Ba3SSe2 (No. 71)
functional: DFT-r2SCAN
hole mass (harmonic mean over directions): 0.565 m_e
shear modulus (Hill average): 23.84 GPa
Young's modulus (Hill average): 59.86 GPa
Poisson's ratio (Hill average): 0.256
longitudinal speed of sound in a polycrystal: 3.932 km/s

Cd2MnPN4 (Amm2), on the lattice of Zn2MnPN4
functional: WC
calculated band gap: 0.29 eV